First-principles data

With HSE06 + SOC, we obtain for holes in hafnium sulfate (Hf(SO4)2) (Pnma) (remark: The holes are so heavy that they may hop rather than move in bands, which the calculation assumes) a Seebeck coefficient at 600 K and a carrier concentration of 1e+18 cm⁻³ of 829 μV/K, a Seebeck coefficient at 600 K and a carrier concentration of 1e+19 cm⁻³ of 631 μV/K, a Seebeck coefficient at 600 K and a carrier concentration of 1e+20 cm⁻³ of 433 μV/K and a Seebeck coefficient at 600 K and a carrier concentration of 1e+21 cm⁻³ of 237 μV/K. With r2SCAN, we obtain for Na4Ga3Si3O12Cl sodalite (remark: signs depend on the cell's orientation) a d14 coefficient for second-harmonic generation of 0.76 pm/V. With r2SCAN, we obtain for CuMnCrSe4 (Imma) a ħω_p of 2.03 eV, a √⟨v_F²⟩ of 3.27 ×10⁵ m/s, an interconnect figure of merit ρλ of 40.9 ×10⁻¹⁶ Ω m², a lowest Drude plasma frequency of 1.75 eV, a maximum Drude plasma frequency of 2.46 eV and a ρ × λ (best axis) of 29.2 ×10⁻¹⁶ Ω m². With r2SCAN, we obtain for the (100) surface of Lu2Ru2O7 (Fd-3m) (ending in half a plane of Lu2Ru2 over O, from the bulk band edges) a VBM depth below vacuum of 3.58 eV. With r2SCAN, we obtain for Ba4PdTaO8 (Cmmm) an energy above the ground-state hull of 11 meV/atom, a cohesive energy per atom of 5.77 eV per atom, a theoretical density of 7.10 g/cc and a ΔEf with SOC of -2.699 eV per atom. With r2SCAN + SOC, we obtain for hafnium oxysulfate (HfO(SO4)) (Pnma) an electronic band gap at the r2SCAN+SOC level of 4.75 eV. Calculations on Ga3AlN2SbP (Cm) with PET-OMat-S (machine-learned potential) yield a θD from elastic constants of 335.4 K. Calculations on NaPbTi2O6 (C2/c) with r2SCAN yield a N(EF) of 0.16 per eV per atom.